First-principles data

Task: estimate the CHGNet 0.3.0 (machine-learned potential) result for SrFe2O3 in No. 65 (remark: doubtful: it relaxed to a cell whose proportions differ from the given one's by over 8%).
Answer: unit cell volume (Z = 2) 174.3 Å³

Task: estimate the r²SCAN+rVV10 result for KTlCl2 in No. 123.
Answer: unit cell volume (4 atoms) 106.7 Å³

Q: What does r²SCAN+rVV10 give for Ba2Li2HfS5 in C2/m?
A: The unit cell volume (Z = 2) is 458.9 Å³ and the volume per atom is 22.94 Å³.

Q: What does DFT-PBEsol give for Ge3Si3N8 in No. 44?
A: The unit cell volume (28 atoms) is 257.0 Å³ and the volume per atom is 9.177 Å³.

Task: estimate the DFT-PBEsol result for stannite Cu2ZnGeSe4 in No. 121.
Answer: unit-cell volume (16 atoms) 342.3 Å³

Q: What does DFT-PBEsol give for CaCuSi2 in P63/mmc?
A: The unit-cell volume is 143.1 Å³ and the number of atoms in the cell is 8.

Task: estimate the DFT-PBE result for In2CO in P3m1.
Answer: unit cell volume (Z = 1) 68.23 Å³ and volume per atom 17.06 Å³

Task: estimate the DFT-r2SCAN result for Ba2Pt3Ga in Pmm2.
Answer: cell volume (6 atoms) 157.1 Å³ and volume per atom 26.18 Å³

Task: estimate the optB86b-vdW result for LaCuOTe in No. 129.
Answer: cell volume 160.7 Å³ and number of formula units Z 2

Task: estimate the r²SCAN+U result for angelellite (Fe4O3(AsO4)2) in P-1.
Answer: unit cell volume 191.1 Å³ and number of atoms in the cell 17

Q: What does DFT-r2SCAN give for ZnAu2Al in No. 8?
A: The unit cell volume (Z = 2) is 128.8 Å³.

Q: What does DFT-r2SCAN give for Rb4TiNb18O49 in No. 71?
A: The cell volume (Z = 2) is 2189 Å³ and the volume per atom is 15.20 Å³.

Task: estimate the MACE-MPA-0 (machine-learned potential) result for TiAuAl in No. 71.
Answer: conventional cell volume 197.8 Å³ and number of formula units Z 4

Task: estimate the DFT-r2SCAN result for LaIn6Sn in No. 65.
Answer: volume of the unit cell (16 atoms) 432.6 Å³

Task: estimate the r²SCAN+rVV10 result for monoclinic NiP2 in C2/c.
Answer: volume of the conventional unit cell (12 atoms) 174.1 Å³ and volume per atom 14.51 Å³

Q: What does PBE+U give for SbFeAl2O6 in R3?
A: The cell volume (hexagonal axes) is 319.5 Å³, the number of formula units Z is 3 and the volume per atom is 10.65 Å³.

Task: estimate the DFT-PBEsol result for Pd2Cl5F3 in No. 8.
Answer: unit cell volume 373.6 Å³, number of formula units Z 2 and volume per atom 18.68 Å³

Task: estimate the r²SCAN+rVV10 result for CsSn2CN3H6Br6 in No. 146.
Answer: volume of the conventional unit cell (hexagonal axes, Z = 3) 1268 Å³

Q: What does DFT-r2SCAN give for Pd3In2 in No. 164?
A: The volume of the conventional unit cell (5 atoms) is 94.79 Å³.

Q: What does r²SCAN+D3(BJ) give for Ca2Zn2SiGe in No. 187?
A: The unit cell volume (6 atoms) is 125.0 Å³.

Task: estimate the DFT-r2SCAN result for Ni2PdCl6 in No. 164.
Answer: volume of the unit cell (Z = 1) 194.6 Å³

Task: estimate the DFT-PBEsol result for Pb6CdSe7 in No. 139.
Answer: cell volume V (Z = 2) 771.9 Å³ and volume per atom 27.57 Å³

Task: estimate the DFT-r2SCAN result for Pt2Cu in No. 63.
Answer: unit cell volume 169.9 Å³ and number of atoms in the cell 12

Q: What does DFT-HSE06 give for Cs2KSbF6 in No. 225?
A: The cell volume is 876.8 Å³ and the number of atoms in the cell is 40.

Task: estimate the DFT-r2SCAN result for PbSi4C3Ge2 in P3m1.
Answer: cell volume V (10 atoms) 150.5 Å³

Q: What does r²SCAN+U give for Na2U2O5F2 in No. 139?
A: The cell volume is 368.5 Å³ and the number of atoms in the cell is 22.

Task: estimate the DFT (LDA) result for KAl2F7 in No. 65.
Answer: volume of the conventional unit cell (Z = 2) 213.0 Å³

Q: What does BLYP give for CaCuP2O7 in No. 14?
A: The unit cell volume is 562.3 Å³ and the number of atoms in the cell is 44.

Q: What does HSEsol give for SrAgF4 in No. 140?
A: The volume of the conventional unit cell is 361.5 Å³, the number of atoms in the cell is 24 and the volume per atom is 15.06 Å³.

Q: What does DFT-PBE give for NaNi2ScO6 in No. 11?
A: The unit-cell volume is 189.2 Å³ and the number of formula units Z is 2.

Q: What does MACE-MPA-0 (machine-learned potential) give for ZrSnPtTe6 in Cm?
A: The volume of the conventional unit cell (Z = 2) is 581.3 Å³.

Q: What does MACE-MPA-0 (machine-learned potential) give for Ru6PtNi in P-6m2?
A: The unit cell volume (Z = 1) is 109.4 Å³.